Calculations on Mg₄Pd₅In (P4/mmm) with r2SCAN meta-GGA yield a volume of the unit cell of 160.8 Å³ and a number of atoms in the cell of 10.
With r2SCAN+rVV10, we obtain for Cu₂Mo₂Te₅ (P2₁/c) a unit-cell volume (72 atoms) of 1647 Å³ and a volume per atom of 22.87 Å³.
With HSE06 hybrid DFT, we obtain for Ta₃Rh₅ (Amm2) a unit-cell volume (16 atoms) of 240.1 Å³.
With r2SCAN+rVV10, we obtain for Tl₂Zn₃Se₄ (Ibam) a volume of the conventional unit cell (36 atoms) of 897.1 Å³.
Calculations on ScAgTe₂ (P3m1) with r2SCAN meta-GGA yield a unit cell volume of 117.1 Å³ and a number of atoms in the cell of 4.
Calculations on AgSn₂ (I4/mmm) with DFT (PBE) yield a conventional cell volume of 145.8 Å³ and a number of atoms in the cell of 6.
With MACE-MPA-0 (machine-learned potential), we obtain for ScHf2Si2 (P4/mbm) a unit cell volume (10 atoms) of 181.5 Å³.
Calculations on Ta5Ge3 (I4/mcm) with HSE06 hybrid DFT yield a volume of the conventional unit cell (Z = 4) of 523.5 Å³.
Calculations on BaZrN₂ (P4/nmm) with HSE06 hybrid DFT yield a unit-cell volume (8 atoms) of 144.8 Å³ and a volume per atom of 18.10 Å³.
Calculations on Fe₃CoPd₂ (P3m1) with DFT (PBEsol) (remark: doubtful: the run may have ended in a false, metastable or unconverged electronic or spin state) yield a volume of the unit cell of 73.14 Å³, a number of formula units Z of 1 and a volume per atom of 12.19 Å³.
Calculations on half-Heusler ZrPdPb with r2SCAN meta-GGA yield a volume of the unit cell of 267.0 Å³ and a number of formula units Z of 4.
Calculations on scandium monoselenide (P6̄m2) with rSCAN yield a unit cell volume (Z = 1) of 41.18 Å³.
With DFT-LDA, we obtain for NaCuHgSiS₄ (I4̄) a cell volume (Z = 2) of 327.7 Å³.
With rVV10, we obtain for YAg₂ (I4/mmm) a cell volume (Z = 2) of 131.8 Å³ and a volume per atom of 21.96 Å³.
With DFT (PBEsol), we obtain for Cu12Ga3Ge (Fmm2) a unit cell volume of 773.7 Å³ and a number of formula units Z of 4.
With SevenNet-l3i5 (machine-learned potential), we obtain for Y2Pt4In3 (P-3m1) (remark: doubtful: it relaxed to a cell whose proportions differ from the given one's by over 8%) a volume of the unit cell of 183.9 Å³ and a number of formula units Z of 1.
Calculations on In₃Al₂P₄Sb (R3m) with DFT (PBEsol) yield a volume of the unit cell (hexagonal axes) of 752.6 Å³ and a number of formula units Z of 3.
Calculations on In₄BP₃Sb₂ (R3m) with vdW-DF2 yield a unit cell volume (hexagonal axes) of 909.6 Å³ and a number of formula units Z of 3.
With mBEEF, we obtain for CoPtH₆ (R3̄) a unit cell volume (hexagonal axes, 24 atoms) of 176.1 Å³.
Calculations on Fe₃RhPd₄ (Pmma) with r2SCAN meta-GGA yield a volume of the unit cell (16 atoms) of 222.7 Å³.
Calculations on SrAu₂Al₂ (P4/nmm) with MACE-MPA-0 (machine-learned potential) yield a unit-cell volume (Z = 2) of 217.9 Å³.
Calculations on Ba₂MnGa₂O₆ (R3̄m) with DFT (PBEsol) yield a unit-cell volume (hexagonal axes) of 470.9 Å³ and a number of atoms in the cell of 33.
With DFT (PBEsol), we obtain for chalcopyrite ZnGeAs2 (I-42d) a conventional cell volume (Z = 4) of 358.9 Å³.
Calculations on SnMgTiTe₄ (R3m) with rVV10 yield a volume of the unit cell (hexagonal axes) of 640.4 Å³, a number of atoms in the cell of 21 and a volume per atom of 30.50 Å³.
Calculations on Ru5PtGa6 (Immm) with r2SCAN meta-GGA yield a conventional cell volume (Z = 2) of 326.6 Å³.
Calculations on Ge₂(CN₂)N₂ (Pbca) with r2SCAN meta-GGA yield a unit cell volume of 409.9 Å³, a number of atoms in the cell of 28 and a volume per atom of 14.64 Å³.
With DFT (PBEsol), we obtain for RuAsTe (P2₁/c) a volume of the unit cell (12 atoms) of 233.5 Å³ and a volume per atom of 19.46 Å³.
With r2SCAN+D3(BJ), we obtain for WReS2Se2 (P3m1) a unit cell volume of 114.3 Å³ and a number of formula units Z of 1.
Calculations on TiGeO4 (C2/m) with rigid-ion Morse (force field) yield a volume of the unit cell of 259.0 Å³ and a number of atoms in the cell of 24.
With rVV10, we obtain for Pt₃TeSOSe₃ (Cm) a cell volume V of 376.3 Å³, a number of formula units Z of 2 and a volume per atom of 20.90 Å³.
Calculations on Sc₃SnN₂ (P6₃/mmc) with HISS yield a volume of the unit cell (Z = 2) of 177.4 Å³.
With BLYP+D3(BJ), we obtain for SrCa₃SiGeO₈ (C2) a unit-cell volume of 395.8 Å³ and a number of formula units Z of 2.